Calculations on tetragonal Nb₂MoRh in No. 123 with r²SCAN yield a width of hyperbolic range of 0.00 eV and a mean interband ε2 from 800 to 2500 nm of 47.
Calculations on Ba3Rh(CN)3 in P63/m with perturbation theory (r2SCAN) yield an electronic permittivity, as AMSET was given it of 6.1.
With r²SCAN, we obtain for the Mössbauer signal from 119Sn nuclei in monoclinic La₆Ir₃Sn in No. 11 an isomer shift against CaSnO3 or SnO2 (Sn) of 1.97 mm/s, a quadrupole splitting (Sn) of -0.32 mm/s, a field gradient Vzz (Sn) of 3.80 ×10²¹ V/m² and a field gradient's asymmetry (Sn) of 0.38.
Calculations on orthorhombic Ti₆SiN₄ in No. 63 with r²SCAN yield an elastic constant (C11) of 346 GPa, an elastic constant (C12) of 166 GPa, an elastic constant (C13) of 148 GPa, an elastic constant (C22) of 350 GPa, an elastic constant (C23) of 139 GPa and an elastic constant (C33) of 394 GPa.
Calculations on triclinic C₂₆H₂₀B₂F₈N₈Pd in No. 2 with r2SCAN+rVV10 shifted to the HSE06 gap yield an onset of direct absorption at 1 per μm of 3.70 eV, a calculated onset above band gap of 0.08 eV, an onset of direct absorption at 10 per μm of 4.07 eV, a direct absorption at 589 nm of 0.00 per μm and an efficiency of an ideal solar cell 0.5 μm thick by direct absorption of 0.5 %.
With r²SCAN, we obtain for tetragonal La₂Ir₄Sb₃As in No. 115 a nearest neighbours (Ir–As) of 2.54 Å, a nearest neighbours (Ir–Sb) of 2.54 Å and a nearest neighbours (La–Sb) of 3.40 Å.
Calculations on B substituting for C (site 1 of 3) in rhombohedral Nb₂V₂C₃ in No. 160 (1 out of 12) with HSE yield a density of states within about 0.4 eV of the Fermi level of 0.407 states/eV per atom.
With HSE06 with spin–orbit coupling, we obtain for InP₁₋ₓSbₓ (x = 0.1875)/GaAs₁₋ₓSbₓ (x = 0.875) on InAs₀.₁₈₇₅P₀.₈₁₂₅(001) an electron barrier from the first layer into the second of 0.501 eV, a hole barrier from the first layer into the second of -0.681 eV, a calculated first layer's gap of 0.813 eV and a calculated second layer's gap of 0.632 eV.
Calculations on monoclinic Co₃Ag₂Cu in No. 12 with EAM (force field) (remark: without LO-TO splitting) yield a top optical phonon of 259 cm-1.
With r²SCAN, we obtain for Ga in dilute solid solution in monoclinic Ni₄Ge₃Si in No. 11 (remark: it replaces Si) a heat of solution at saturation of -0.08 eV and a change of volume of 1.8 Å³ per solute atom.
With HSE, we obtain for C substituting for Al neighboring Zr substituting for Al in sapphire (aluminum(III) oxide) a net spin moment (charge +2) of 0 μB.
With r2SCAN+rVV10, we obtain for monoclinic CdIrBr₆ in No. 12 an electron density of states mass of 7.0 m_e, an effective density of conduction states at 300 K of 4.6e+20 per cm³, a distance to the next conduction band of its spin of 1.73 eV, a hole mass of 6.8 m_e, a hole density of states mass of 6.2 m_e and an effective density of valence states at 300 K of 3.9e+20 per cm³.
With HSE, we obtain for trigonal Mn₂SnCl₆ in No. 162 a sizes of the largest moments within atomic spheres (Mn) of 4.49 μB.
With r2SCAN+U shifted to the HSE06 gap, we obtain for Ca3Fe2Hf2SiO12 in I41/acd an onset of direct absorption at 1 per μm of 4.43 eV, a calculated onset above band gap of 0.05 eV, an onset of direct absorption at 10 per μm of 4.82 eV, a direct absorption at 589 nm of 0.00 per μm and an efficiency of an ideal solar cell 0.5 μm thick by direct absorption of 0.0 %.
Calculations on rhombohedral Ba₈O₇(O₂) in No. 166 with r²SCAN yield a volume of 20.9 Å³/atom.
Calculations on monoclinic C₁₂H₁₄O₂S in No. 4 with r2SCAN+rVV10 yield a mean electron mass of 2.80 m_e.